{"compound": "CaZr2IrO8", "space_group": "Cmmm, orthorhombic", "method": "r2SCAN shifted to the HSE06 gap", "theoretical onset–gap separation (E_onset − E_gap) [eV]": 0.16, "energy at which direct absorption first reaches 10 per micrometre [eV]": 2.00, "coefficient of direct absorption for 589 nm light [per μm]": 19, "limiting efficiency of a 0.5-micrometre-thick solar cell based on the direct absorption spectrum [%]": 24.3}
{"compound": "ordered Sr0.75Ca0.25Te", "space_group": "Cmmm, orthorhombic", "method": "r2SCAN shifted to the HSE06 gap with spin–orbit coupling", "theoretical onset–gap separation (E_onset − E_gap) [eV]": 0.83, "energy at which direct absorption first reaches 10 per micrometre [eV]": 3.31, "coefficient of direct absorption for 589 nm light [per μm]": 0.00, "limiting efficiency of a 0.5-micrometre-thick solar cell based on the direct absorption spectrum [%]": 3.8}
{"compound": "SrCoRuO6", "space_group": "P312, trigonal", "method": "r2SCAN+U shifted to the HSE06 gap", "theoretical onset–gap separation (E_onset − E_gap) [eV]": 0.38, "energy at which direct absorption first reaches 10 per micrometre [eV]": 1.55, "coefficient of direct absorption for 589 nm light [per μm]": 27, "limiting efficiency of a 0.5-micrometre-thick solar cell based on the direct absorption spectrum [%]": 21.9}
{"compound": "PbIn2UCl8", "space_group": "P2/m, monoclinic", "method": "r2SCAN+rVV10 shifted to the HSE06 gap", "theoretical onset–gap separation (E_onset − E_gap) [eV]": 0.06, "energy at which direct absorption first reaches 10 per micrometre [eV]": 4.72, "coefficient of direct absorption for 589 nm light [per μm]": 0.00, "limiting efficiency of a 0.5-micrometre-thick solar cell based on the direct absorption spectrum [%]": 11.4}
{"compound": "Ba2Cu2ThS5", "space_group": "C2/m, monoclinic", "method": "r2SCAN shifted to the HSE06 gap", "theoretical onset–gap separation (E_onset − E_gap) [eV]": 0.22, "energy at which direct absorption first reaches 10 per micrometre [eV]": 3.38, "coefficient of direct absorption for 589 nm light [per μm]": 1.3, "limiting efficiency of a 0.5-micrometre-thick solar cell based on the direct absorption spectrum [%]": 19.4}
{"compound": "BaAl2Te4", "space_group": "P4/nbm, tetragonal", "method": "r2SCAN+rVV10 shifted to the HSE06 gap", "theoretical onset–gap separation (E_onset − E_gap) [eV]": 0.94, "energy at which direct absorption first reaches 10 per micrometre [eV]": 3.43, "coefficient of direct absorption for 589 nm light [per μm]": 0.00, "limiting efficiency of a 0.5-micrometre-thick solar cell based on the direct absorption spectrum [%]": 3.2}
{"compound": "NaGe", "space_group": "P2_1/c, monoclinic", "method": "r2SCAN shifted to the HSE06 gap", "theoretical onset–gap separation (E_onset − E_gap) [eV]": 0.28, "energy at which direct absorption first reaches 10 per micrometre [eV]": 1.83, "coefficient of direct absorption for 589 nm light [per μm]": 23, "limiting efficiency of a 0.5-micrometre-thick solar cell based on the direct absorption spectrum [%]": 26.5}
{"compound": "Rb7O2Br3", "space_group": "I4/mmm, tetragonal", "method": "r2SCAN+rVV10 shifted to the HSE06 gap", "theoretical onset–gap separation (E_onset − E_gap) [eV]": 0.30, "energy at which direct absorption first reaches 10 per micrometre [eV]": 5.38, "coefficient of direct absorption for 589 nm light [per μm]": 1.5, "limiting efficiency of a 0.5-micrometre-thick solar cell based on the direct absorption spectrum [%]": 20.1}
{"compound": "V9Te8", "space_group": "P1, triclinic", "method": "r2SCAN shifted to the HSE06 gap", "theoretical onset–gap separation (E_onset − E_gap) [eV]": 0.05, "energy at which direct absorption first reaches 10 per micrometre [eV]": 1.56, "coefficient of direct absorption for 589 nm light [per μm]": 31, "limiting efficiency of a 0.5-micrometre-thick solar cell based on the direct absorption spectrum [%]": 25.9}
{"compound": "ScIn2CrS6", "space_group": "R3, rhombohedral", "method": "r2SCAN shifted to the HSE06 gap", "theoretical onset–gap separation (E_onset − E_gap) [eV]": 0.02, "energy at which direct absorption first reaches 10 per micrometre [eV]": 2.65, "coefficient of direct absorption for 589 nm light [per μm]": 0.00, "limiting efficiency of a 0.5-micrometre-thick solar cell based on the direct absorption spectrum [%]": 12.8}
{"compound": "K7NbP4", "space_group": "Pmn2_1, orthorhombic", "method": "r2SCAN+rVV10 shifted to the HSE06 gap", "theoretical onset–gap separation (E_onset − E_gap) [eV]": 0.04, "energy at which direct absorption first reaches 10 per micrometre [eV]": 2.23, "coefficient of direct absorption for 589 nm light [per μm]": 0.00, "limiting efficiency of a 0.5-micrometre-thick solar cell based on the direct absorption spectrum [%]": 19.0}
{"compound": "Ra2AsCl", "space_group": "R-3m, rhombohedral", "method": "r2SCAN+rVV10 shifted to the HSE06 gap", "theoretical onset–gap separation (E_onset − E_gap) [eV]": 0.01, "energy at which direct absorption first reaches 10 per micrometre [eV]": 2.26, "coefficient of direct absorption for 589 nm light [per μm]": 7.7, "limiting efficiency of a 0.5-micrometre-thick solar cell based on the direct absorption spectrum [%]": 26.6}
{"compound": "Nd2MgRuO6", "space_group": "P2_1/c, monoclinic", "method": "r2SCAN shifted to the HSE06 gap", "remark": "4f levels left out", "theoretical onset–gap separation (E_onset − E_gap) [eV]": 0.07, "energy at which direct absorption first reaches 10 per micrometre [eV]": 1.98, "coefficient of direct absorption for 589 nm light [per μm]": 36, "limiting efficiency of a 0.5-micrometre-thick solar cell based on the direct absorption spectrum [%]": 14.2}
{"compound": "CaMoON2", "space_group": "P1, triclinic", "method": "r2SCAN shifted to the HSE06 gap", "theoretical onset–gap separation (E_onset − E_gap) [eV]": 0.01, "energy at which direct absorption first reaches 10 per micrometre [eV]": 2.65, "coefficient of direct absorption for 589 nm light [per μm]": 5.7, "limiting efficiency of a 0.5-micrometre-thick solar cell based on the direct absorption spectrum [%]": 27.5}
{"compound": "Cs2KYAs2", "space_group": "Ibam, orthorhombic", "method": "r2SCAN+rVV10 shifted to the HSE06 gap", "theoretical onset–gap separation (E_onset − E_gap) [eV]": 0.09, "energy at which direct absorption first reaches 10 per micrometre [eV]": 2.55, "coefficient of direct absorption for 589 nm light [per μm]": 2.4, "limiting efficiency of a 0.5-micrometre-thick solar cell based on the direct absorption spectrum [%]": 22.3}
{"compound": "MgZnMoO4", "space_group": "Imma, orthorhombic", "method": "r2SCAN+U shifted to the HSE06 gap", "theoretical onset–gap separation (E_onset − E_gap) [eV]": 0.38, "energy at which direct absorption first reaches 10 per micrometre [eV]": 3.84, "coefficient of direct absorption for 589 nm light [per μm]": 3.3, "limiting efficiency of a 0.5-micrometre-thick solar cell based on the direct absorption spectrum [%]": 12.3}
{"compound": "K2OsO4", "space_group": "C2/m, monoclinic", "method": "r2SCAN shifted to the HSE06 gap", "theoretical onset–gap separation (E_onset − E_gap) [eV]": 0.08, "energy at which direct absorption first reaches 10 per micrometre [eV]": 2.71, "coefficient of direct absorption for 589 nm light [per μm]": 0.00, "limiting efficiency of a 0.5-micrometre-thick solar cell based on the direct absorption spectrum [%]": 10.8}
{"compound": "Ti3BrCl7", "space_group": "P1", "method": "r2SCAN+U+rVV10 shifted to the HSE06 gap", "theoretical onset–gap separation (E_onset − E_gap) [eV]": 0.02, "energy at which direct absorption first reaches 10 per micrometre [eV]": 1.55, "coefficient of direct absorption for 589 nm light [per μm]": 1.2, "limiting efficiency of a 0.5-micrometre-thick solar cell based on the direct absorption spectrum [%]": 23.0}
{"compound": "Sr2GaAlTe5", "space_group": "Cmc2_1, orthorhombic", "method": "r2SCAN+rVV10 shifted to the HSE06 gap", "theoretical onset–gap separation (E_onset − E_gap) [eV]": 0.30, "energy at which direct absorption first reaches 10 per micrometre [eV]": 2.34, "coefficient of direct absorption for 589 nm light [per μm]": 4.9, "limiting efficiency of a 0.5-micrometre-thick solar cell based on the direct absorption spectrum [%]": 26.3}
{"compound": "BaMnCm2S5", "space_group": "I4/mcm, tetragonal", "method": "r2SCAN shifted to the HSE06 gap", "theoretical onset–gap separation (E_onset − E_gap) [eV]": 0.13, "energy at which direct absorption first reaches 10 per micrometre [eV]": 2.91, "coefficient of direct absorption for 589 nm light [per μm]": 0.00, "limiting efficiency of a 0.5-micrometre-thick solar cell based on the direct absorption spectrum [%]": 13.5}
{"compound": "Na3Nd2YTe6", "space_group": "C2/m, monoclinic", "method": "r2SCAN+rVV10 shifted to the HSE06 gap", "remark": "4f levels left out", "theoretical onset–gap separation (E_onset − E_gap) [eV]": 0.99, "energy at which direct absorption first reaches 10 per micrometre [eV]": 2.81, "coefficient of direct absorption for 589 nm light [per μm]": 0.00, "limiting efficiency of a 0.5-micrometre-thick solar cell based on the direct absorption spectrum [%]": 5.5}
{"compound": "Ag2S3", "space_group": "Fdd2", "method": "r2SCAN+rVV10 shifted to the HSE06 gap", "theoretical onset–gap separation (E_onset − E_gap) [eV]": 0.06, "energy at which direct absorption first reaches 10 per micrometre [eV]": 2.70, "coefficient of direct absorption for 589 nm light [per μm]": 3.6, "limiting efficiency of a 0.5-micrometre-thick solar cell based on the direct absorption spectrum [%]": 25.7}
{"compound": "Li2CaHfSe4", "space_group": "P2/m, monoclinic", "method": "r2SCAN shifted to the HSE06 gap", "theoretical onset–gap separation (E_onset − E_gap) [eV]": 0.18, "energy at which direct absorption first reaches 10 per micrometre [eV]": 3.13, "coefficient of direct absorption for 589 nm light [per μm]": 1.9, "limiting efficiency of a 0.5-micrometre-thick solar cell based on the direct absorption spectrum [%]": 22.9}
{"compound": "C15H17N3O3S", "space_group": "P-1", "method": "r2SCAN+rVV10 shifted to the HSE06 gap", "theoretical onset–gap separation (E_onset − E_gap) [eV]": 0.13, "energy at which direct absorption first reaches 10 per micrometre [eV]": 2.88, "coefficient of direct absorption for 589 nm light [per μm]": 0.00, "limiting efficiency of a 0.5-micrometre-thick solar cell based on the direct absorption spectrum [%]": 5.8}